DFT results

monoclinic Tl2Dy2ZrSe6 [C2/m, no. 12]; r2SCAN+rVV10; density-of-states mass of conduction electrons 1.2 m₀; 300 K effective density of conduction-band states N_C 3.5e+19 cm^-3; CB1–CB2 separation 0.18 eV; effective hole mass 0.42 m₀; effective hole mass for density of states calculations 0.50 m₀; valence-band effective DOS at 300 K 8.8e+18 cm^-3
orthorhombic U2Sn2S7 [Imm2, no. 44]; r2SCAN meta-GGA; density-of-states mass of conduction electrons 13 m₀; 300 K effective density of conduction-band states N_C 1.2e+21 cm^-3; energy distance to the next-lowest conduction band with the same spin orientation 0.01 eV; effective hole mass 1.3 m₀; effective hole mass for density of states calculations 2.2 m₀; valence-band effective DOS at 300 K 8.3e+19 cm^-3
rhombohedral K2PtNp3O12 [R-3m, no. 166]; r2SCAN meta-GGA; density-of-states mass of conduction electrons 1.9 m₀; 300 K effective density of conduction-band states N_C 6.7e+19 cm^-3; energy distance to the next-lowest conduction band with the same spin orientation 0.08 eV; absolute energy difference between the majority- and minority-spin conduction band edges 0.07 eV; effective hole mass 2.2 m₀; effective hole mass for density of states calculations 1.6 m₀
monoclinic Rb2U3MoO12 [C2/m, no. 12]; r2SCAN+U; density-of-states mass of conduction electrons 4.5 m₀; 300 K effective density of conduction-band states N_C 2.4e+20 cm^-3; energy distance to the next-lowest conduction band with the same spin orientation 0.06 eV; absolute energy difference between the majority- and minority-spin conduction band edges 0.11 eV; effective hole mass 2.0 m₀; effective hole mass for density of states calculations 1.2 m₀
orthorhombic BiGa2IrO8 [Cmmm, no. 65]; r2SCAN meta-GGA; density-of-states mass of conduction electrons 6.1 m₀; 300 K effective density of conduction-band states N_C 3.7e+20 cm^-3; energy distance to the next-lowest conduction band with the same spin orientation 0.36 eV; effective hole mass 5.3 m₀; effective hole mass for density of states calculations 9.9 m₀; valence-band effective DOS at 300 K 7.8e+20 cm^-3
KNaZrCl6 [P-31c]; r2SCAN+rVV10; density-of-states mass of conduction electrons 16 m₀; 300 K effective density of conduction-band states N_C 1.6e+21 cm^-3; CB1–CB2 separation 0.00 eV; effective hole mass 14 m₀; effective hole mass for density of states calculations 23 m₀; valence-band effective DOS at 300 K 2.7e+21 cm^-3
monoclinic RbCoTiS3 [P21/m, no. 11]; r2SCAN meta-GGA; density-of-states mass of conduction electrons 1.7 m₀; 300 K effective density of conduction-band states N_C 5.7e+19 cm^-3; energy distance to the next-lowest conduction band with the same spin orientation 0.07 eV; effective hole mass 4.3 m₀; effective hole mass for density of states calculations 6.9 m₀; valence-band effective DOS at 300 K 4.6e+20 cm^-3
AcON [C2/m]; r2SCAN meta-GGA; density-of-states mass of conduction electrons 2.8 m₀; 300 K effective density of conduction-band states N_C 1.2e+20 cm^-3; energy distance to the next-lowest conduction band with the same spin orientation 0.00 eV; effective hole mass 1.7 m₀; effective hole mass for density of states calculations 1.9 m₀; valence-band effective DOS at 300 K 6.5e+19 cm^-3
hexagonal Na6CrP4 [P63mc, no. 186]; r2SCAN meta-GGA; density-of-states mass of conduction electrons 6.4 m₀; 300 K effective density of conduction-band states N_C 4.1e+20 cm^-3; CB1–CB2 separation 0.00 eV; effective hole mass 2.0 m₀; effective hole mass for density of states calculations 5.8 m₀; valence-band effective DOS at 300 K 3.5e+20 cm^-3
monoclinic NbCl4 [C2/m, no. 12]; r2SCAN+rVV10; density-of-states mass of conduction electrons 3.0 m₀; 300 K effective density of conduction-band states N_C 1.3e+20 cm^-3; CB1–CB2 separation 0.36 eV; effective hole mass for density of states calculations 28 m₀; valence-band effective DOS at 300 K 3.7e+21 cm^-3; VB1–VB2 splitting 0.98 eV
AlWO4 [P21/c]; r2SCAN+U; density-of-states mass of conduction electrons 1.9 m₀; 300 K effective density of conduction-band states N_C 6.4e+19 cm^-3; energy distance to the next-lowest conduction band with the same spin orientation 0.59 eV; effective hole mass 7.1 m₀; effective hole mass for density of states calculations 13 m₀; valence-band effective DOS at 300 K 1.2e+21 cm^-3
orthorhombic TiP4O12 [Pbcn, no. 60]; r2SCAN meta-GGA; density-of-states mass of conduction electrons 9.2 m₀; 300 K effective density of conduction-band states N_C 7e+20 cm^-3; CB1–CB2 separation 0.00 eV; effective hole mass for density of states calculations 30 m₀; valence-band effective DOS at 300 K 4.2e+21 cm^-3; VB1–VB2 splitting 0.00 eV
monoclinic Hg2SICl [C2/m, no. 12]; r2SCAN+rVV10; density-of-states mass of conduction electrons 0.29 m₀; 300 K effective density of conduction-band states N_C 3.9e+18 cm^-3; CB1–CB2 separation 0.50 eV; effective hole mass 1.5 m₀; effective hole mass for density of states calculations 4.1 m₀; valence-band effective DOS at 300 K 2.1e+20 cm^-3
orthorhombic PaTl3Po4 [Cmmm, no. 65]; r2SCAN+rVV10; density-of-states mass of conduction electrons 8.0 m₀; 300 K effective density of conduction-band states N_C 5.7e+20 cm^-3; CB1–CB2 separation 0.03 eV; effective hole mass 0.48 m₀; effective hole mass for density of states calculations 0.74 m₀; valence-band effective DOS at 300 K 1.6e+19 cm^-3
monoclinic Na2CeAcSe4 [P2/m, no. 10]; r2SCAN+rVV10; density-of-states mass of conduction electrons 14 m₀; 300 K effective density of conduction-band states N_C 1.3e+21 cm^-3; energy distance to the next-lowest conduction band with the same spin orientation 0.00 eV; effective hole mass for density of states calculations 28 m₀; valence-band effective DOS at 300 K 3.6e+21 cm^-3; splitting between the top valence band and the next same-spin band 1.42 eV
rhombohedral Sr3LuCrO6 [R-3c, no. 167]; r2SCAN+U; density-of-states mass of conduction electrons 4.5 m₀; 300 K effective density of conduction-band states N_C 2.4e+20 cm^-3; energy distance to the next-lowest conduction band with the same spin orientation 0.14 eV; effective hole mass 12 m₀; effective hole mass for density of states calculations 16 m₀; valence-band effective DOS at 300 K 1.6e+21 cm^-3